Simulation summary

Ba₃TaAs₃O (space group No. 62) by r2SCAN+rVV10 -> √⟨u_a²⟩ of Ba at 298 K 0.107 angstrom, b-axis RMS displacement of Ba at 298 K 0.113 angstrom, Ba c-axis RMS displacement at 298 K 0.112 angstrom, √⟨u_a²⟩ of Ta at 298 K 0.084 angstrom, b-axis RMS displacement of Ta at 298 K 0.095 angstrom, Ta c-axis RMS displacement at 298 K 0.090 angstrom
amorphous SiBAlOx (Si:B:Al = 38:32:30) by r2SCAN (remark: a learned potential made the glass) -> static dielectric constant 4.947
CaRhPtSi₂ (space group No. 119) by r2SCAN -> ω_p 4.16 eV, √⟨v_F²⟩ 4.77 ×10⁵ m/s, figure of merit ρ_0λ 15.3 ×10⁻¹⁶ Ω m², smallest principal plasma frequency 4.04 eV, maximum plasma energy ħω_p 4.39 eV, ρ_0λ along the best axis 15.1 ×10⁻¹⁶ Ω m²
C₁₀H₉BrClNO₂ (space group No. 4) by r2SCAN+rVV10 -> convex hull distance ΔE_hull 259 meV atom⁻¹, cohesive energy (E_coh) 4.87 eV per atom, D_calc 1.94 g/cm3
BiAlTeO₆ (space group No. 163), n-type carriers by r2SCAN + spin-orbit coupling -> 600 K Seebeck coefficient when doped to 1e+18 carriers per cubic centimeter -516 μV K⁻¹, 600 K Seebeck coefficient when doped to 1e+19 carriers per cubic centimeter -322 μV K⁻¹, 600 K Seebeck coefficient when doped to 1e+20 carriers per cubic centimeter -162 μV K⁻¹, 600 K Seebeck coefficient when doped to 1e+21 carriers per cubic centimeter -82 μV K⁻¹
SiTeI (space group No. 12) by r2SCAN+rVV10 -> m_e* along b 0.11 m₀, electron effective mass m_e* at 15° from the (001) normal 0.34 m₀, electron effective mass at 15° from the a axis 1.5 m₀
Ag₆ZnGa₈ (space group No. 148) by r2SCAN -> resistivity–mean free path product along the worst axis 18.7 ×10⁻¹⁶ Ω m²
LuSBr (space group No. 59) by r2SCAN+rVV10 -> in-plane electron effective mass 0.58 m₀, density of states effective mass for electrons 0.78 m₀, CB effective density of states at 300 K 1.7e+19 per cm³, energy separation between the two lowest conduction bands 0.59 eV, valence-band hole effective mass 0.73 m₀, in-plane hole mass 0.52 m₀
Pt₃InSb₂ (space group No. 63) by r2SCAN -> bandwidth of hyperbolic dispersion 0.00 eV, average interband dielectric loss factor ε″ over the 800–2500 nm band 40
SrCa₂WN₄ (space group No. 31) by HSE06 -> calculated direct gap E_g^dir 3.76 eV, calculated band gap including spin-orbit coupling 3.73 eV, calculated minimum vertical band gap in the presence of SOC 3.76 eV
ScNiCu (space group Cmcm), (010) surface, no spin by r2SCAN -> vacuum work function 2.66 eV
Sr₄CoRe₂O₁₂ (space group No. 166) by HSE06 -> calculated E_g 2.09 eV
ordered MgTe₀.₂₅Se₀.₇₅ (space group No. 160) by r2SCAN -> n_o 2.118, refractive index for light polarized along the c axis 2.111
Ca₂Ni₂In (space group No. 71) by r2SCAN -> interband contribution to ε_2 at 3 eV 8.9, interband contribution to ε_2 at 5 eV 3.2
MgGaAlTeSe₃ (space group No. 1), valence-band holes by r2SCAN + spin-orbit coupling -> maximum S²σ/τ at 300 K 17 ×10¹⁰ W/(m K² s), maximum S²σ/τ at 600 K 32 ×10¹⁰ W/(m K² s), maximum S²σ/τ at 900 K 36 ×10¹⁰ W/(m K² s)
C₁₄H₁₄BrNO₅ (space group No. 4), F_O, on the 2a site, fractional coordinates 0.46, 0.91, 0.18 by HSE06 -> donor level (0/+1) above E_v 0.35 eV, donor level (0/+1) below E_c 2.57 eV, acceptor level (−1/0) above E_v 2.73 eV, acceptor level (−1/0) below E_c 0.20 eV
TaPd₂Ni (space group No. 123), (001) plane strained biaxially by -1.2% by PBEsol -> lowest optical-branch frequency at the BZ center (negative for an imaginary mode) 114.1 cm⁻¹
C₁₆H₂₈N₁₀NiO₁₀ (space group No. 2) by r2SCAN+rVV10 -> per-atom electron population of the occupied N(2p) states 3.2, mean energy of the filled nitrogen 2p states measured from the valence band edge -5.12 eV, per-atom electron population of the occupied H(1s) states 0.5, mean energy of the filled hydrogen 1s states measured from the valence band edge -6.94 eV
Sc₅HfN₆ (space group No. 12), (0 1 0) surface, slab thickness = 9.5 Å by r2SCAN -> surface energy σ 2.88 J m-2
Ti₁₂NiZn₃ (space group No. 123) by r2SCAN -> bulk modulus B_0 110 GPa
InVO₄ (space group No. 88) by PBEsol -> ΔH_f -2.05 eV per atom
TlIO₄ (space group No. 88), valence-band holes by HSE06 + spin-orbit coupling -> 600 K Seebeck coefficient when doped to 1e+18 carriers per cubic centimeter 800 μV K⁻¹, 600 K Seebeck coefficient when doped to 1e+19 carriers per cubic centimeter 601 μV K⁻¹, 600 K Seebeck coefficient when doped to 1e+20 carriers per cubic centimeter 402 μV K⁻¹, 600 K Seebeck coefficient when doped to 1e+21 carriers per cubic centimeter 200 μV K⁻¹
Sr₂GaSnN (space group No. 11) by r2SCAN+rVV10 -> real part of the dielectric constant at a wavelength of 633 nm 8.6, imaginary permittivity ε″ at 633 nm 8.9
Cu₂GeS₃ (space group No. 36) by r2SCAN -> calculated band gap of the nonpolar reference structure 0.89 eV
Ta₃Se₂ (space group No. 139), (0 0 1) surface by r2SCAN+rVV10 -> surface energy σ 0.25 J m-2
2H-NbS₂ (space group No. 194) by r2SCAN+D3(BJ) -> volume 19.1 Å³ per atom
NiTi2Te4 (space group C2/m), (001) surface, slab: large by RPBE -> hydrogen adsorption energy calculated with the RPBE functional 0.75 eV, energy of adsorption of CO (GGA-RPBE) -0.24 eV, ΔE(*H) − ΔE(*CO) (GGA-RPBE) 0.98 eV
C10H13NO4 (space group P-1) by r2SCAN + spin-orbit coupling -> spin-splitting energy ΔE (VB) 0.00 meV, spin-splitting parameter α of the valence band 0.00 eV Å, conduction-band spin splitting 0.00 meV, conduction-band spin-splitting constant α 0.00 eV Å
La₁₂Co₆Zn (space group No. 204) by r2SCAN -> N_5d(E_F) of La in states/(eV·La atom) 0.71, N_4f(E_F) of La in states/(eV·La atom) 0.078, N_3d(E_F) of Co in states/(eV·Co atom) 0.66, N_3d(E_F) of Zn in states/(eV·Zn atom) 0.004
Sc₃Au₄Sn₄ (space group No. 71) by r2SCAN -> ΔH_f -0.49 eV per atom
MgHfIr₂ (space group No. 225) by r2SCAN -> elastic stiffness C11 328 GPa, elastic stiffness C12 141 GPa, elastic stiffness C44 119 GPa
LaAgCu₄ (space group No. 216) by PBEsol -> lowest optical-branch frequency at the BZ center (negative for an imaginary mode) 99.55 cm⁻¹, electron-phonon mass enhancement parameter λ 0.243, electron mean free path at 300 K 9.302 nm